Computed values

* HgBeS₂ (space group I-42d): BSE on r²SCAN sulfur K-edge XANES linear dichroic signal 0.07 Mb, energy of the first S K-edge peak below the conduction band minimum (BSE) 0.1 eV